yttrium zinc aluminum silicide Y3ZnAl3Si2 in P-62m; r²SCAN; minimum zinc–aluminum bond distance d_min 2.69 Å; minimum aluminum–silicon bond distance d_min 2.70 Å; minimum yttrium–zinc bond distance d_min 2.82 Å
Sc-Pd-Sn compound ScPd4Sn in C2/m; r²SCAN; minimum scandium–palladium bond distance d_min 2.75 Å; minimum palladium–tin bond distance d_min 2.78 Å
Ta4NiPt in P4/mcc; r²SCAN; Ni–Ni nearest-neighbor distance 2.51 Å; Pt–Pt nearest-neighbor distance 2.51 Å; minimum tantalum–nickel bond distance d_min 2.62 Å
C6H12N2S2 in P2_1/c; r2SCAN+rVV10; minimum hydrogen–nitrogen bond distance d_min 1.02 Å; minimum carbon–hydrogen bond distance d_min 1.09 Å; minimum carbon–sulfur bond distance d_min 1.82 Å
Zr-Fe-Ir-Al compound ZrFeIrAl in F-43m; r²SCAN; minimum iron–aluminum bond distance d_min 2.68 Å; minimum iridium–aluminum bond distance d_min 2.68 Å; minimum zirconium–iron bond distance d_min 2.68 Å
Ca-Zn-Ga-Al compound Ca2Zn3Ga4Al in P-4m2; r²SCAN; minimum zinc–gallium bond distance d_min 2.45 Å; minimum gallium–aluminum bond distance d_min 2.59 Å; minimum calcium–zinc bond distance d_min 3.15 Å
barium gold silicide Ba2AuSi in R3m; r2SCAN+rVV10; minimum gold–silicon bond distance d_min 2.60 Å; minimum barium–silicon bond distance d_min 3.37 Å; minimum barium–gold bond distance d_min 3.38 Å
Na2MnP5O15 in P2_1/m; r2SCAN+U; minimum phosphorus–oxygen bond distance d_min 1.47 Å; minimum manganese–oxygen bond distance d_min 1.92 Å; minimum sodium–oxygen bond distance d_min 2.37 Å